We ran r2SCAN meta-GGA on ScTi (space group #51) and found that its isotropically averaged linear thermal expansion coefficient (TEC) at 300 K is 7.403 ppm/°C, its heat-capacity-weighted average of the mode Grüneisen parameters at 300 K is 0.875, its molar heat capacity at constant pressure and 300 K is 48.88 J/(mol K) and its entropy at 298.15 K is 63.36 J/(mol K). When Ca2Cu2In (space group #15) is calculated with r2SCAN meta-GGA, the energy above hull (E_hull) is 28 meV/atom, the cohesive energy per atom is 3.16 eV atom⁻¹, the DOS(EF) is 0.60 per eV per atom, the γ_band is 7.05 mJ/(mol K²) and the volumetric mass density is 4.80 g/cm^3. When Ba3Mg8Ag3 (space group #71) is calculated with r2SCAN meta-GGA, the energy above hull (E_hull) is 82 meV/atom, the cohesive energy per atom is 2.12 eV atom⁻¹, the DOS(EF) is 0.53 per eV per atom, the γ_band is 17.5 mJ/(mol K²) and the volumetric mass density is 3.76 g/cm^3. We ran r2SCAN meta-GGA on IrPd2Sb6 (space group #162) and found that its energy above hull (E_hull) is 107 meV/atom, its cohesive energy per atom is 3.68 eV atom⁻¹, its DOS(EF) is 0.40 per eV per atom, its γ_band is 8.46 mJ/(mol K²), its volumetric mass density is 8.91 g/cm^3 and its DFT+SOC formation energy is -0.278 eV atom⁻¹. When Sc6CoSe2 (space group #189) is calculated with r2SCAN meta-GGA, the energy above hull (E_hull) is 61 meV/atom, the cohesive energy per atom is 4.60 eV atom⁻¹, the DOS(EF) is 0.55 per eV per atom, the γ_band is 11.61 mJ/(mol K²) and the volumetric mass density is 4.58 g/cm^3. We ran PBEsol, quasi-harmonic to first order, at constant pressure, with the electrons' part, if any on LaMg2Ni9 (space group R-3m) and found that its Cp at 300 K (PBEsol) is 292 J/(mol K). We ran PBEsol+DMFT on IrRuCuAl (space group #216) and found that its Sommerfeld coefficient γ is 13.404 mJ/(mol K²). We ran r2SCAN+rVV10 on melt-quenched amorphous In12Ge17Te71 (remark: a learned potential made the glass) and found that its phonon contribution to the entropy at 300 K is 5.83 k_B per atom and its zero-point vibrational energy is 18.8 meV/atom. We ran PET-MAD, harmonic, on a structure that the potential relaxed and DFT didn't on Lu2NiO5 (space group #12) and found that its upper-to-lower edge frequency ratio of the lowest phonon band gap (machine-learning potential, 1 if no gap) is 1, its vibrational zero-point energy calculated with a machine learning force field is 66.6 meV/atom and its S_vib (298 K, MLIP) is 150.4 J/(mol K). Measurements on MoNiP (ordered Fe2P (C22) type, P-62m) find a density of 8.26 g/cm³ (measured density). We ran r2SCAN meta-GGA on MoNiP (space group Pnma) and found that its energy above hull (E_hull) is 33 meV/atom, its cohesive energy per atom is 5.10 eV atom⁻¹, its DOS(EF) is 0.70 per eV per atom, its γ_band is 4.98 mJ/(mol K²) and its volumetric mass density is 8.46 g/cm^3. When Sc5Rh (space group #12) is calculated with r2SCAN meta-GGA, the energy above hull (E_hull) is 58 meV/atom, the cohesive energy per atom is 4.59 eV atom⁻¹, the DOS(EF) is 0.76 per eV per atom, the γ_band is 10.74 mJ/(mol K²) and the volumetric mass density is 4.10 g/cm^3. When La3AgGeS7 (space group P63) is calculated with r2SCAN meta-GGA, the Cv(50 K) is 83 J/(mol K), the Cv(100 K) is 175 J/(mol K), the Cv(200 K) is 252 J/(mol K), the Cv(298 K) is 276 J/(mol K), the Cv(600 K) is 293 J/(mol K) and the Cv(1000 K) is 298 J/(mol K). When VFePt (space group #63) is calculated with r2SCAN meta-GGA, the energy above hull (E_hull) is 83 meV/atom, the cohesive energy per atom is 5.38 eV atom⁻¹, the DOS(EF) is 0.61 per eV per atom, the γ_band is 4.32 mJ/(mol K²), the volumetric mass density is 12.1 g/cm^3 and the DFT+SOC formation energy is -0.372 eV atom⁻¹. We ran r2SCAN meta-GGA on Ca2ScRhO6 (space group #14) and found that its energy above hull (E_hull) is 9 meV/atom, its cohesive energy per atom is 5.65 eV atom⁻¹, its DOS(EF) is 0.35 per eV per atom, its γ_band is 8.3 mJ/(mol K²) and its volumetric mass density is 4.57 g/cm^3. We ran r2SCAN, harmonic on V3Co2PN (space group #123) and found that its DFT (r2SCAN) vibrational entropy at T = 298 K is 172.9 J/(mol K), its highest zone-centre mode frequency from r²SCAN, neglecting LO–TO splitting is 626 cm⁻¹, its r²SCAN minimum phonon frequency (negative if imaginary, otherwise set to 0) is 0 cm⁻¹, its min ω_opt(Γ) (r2SCAN, < 0 if imaginary) is 103 cm⁻¹, its average phonon frequency (r2SCAN) is 262 cm⁻¹ and its vibrational zero-point energy at the r²SCAN level is 48.8 meV/atom. We ran r2SCAN meta-GGA on Ba3Sr4Ag4 (space group Immm) and found that its energy above hull (E_hull) is 60 meV/atom, its cohesive energy per atom is 2.41 eV atom⁻¹, its DOS(EF) is 0.76 per eV per atom, its γ_band is 19.8 mJ/(mol K²) and its volumetric mass density is 4.56 g/cm^3.